DFT results

Within the study of adsorption in HSE06+D4 (starting from r2SCAN's structures), the (110) surface of β-Li3PO4 (Pmn21) is found to have an adsorption energy of H2O by HSE06+D4 of -0.80 eV, an adsorption energy of NH3 by HSE06+D4 of -0.73 eV and an adsorption energy of H2O less that of NH3 by HSE06+D4 of -0.07 eV.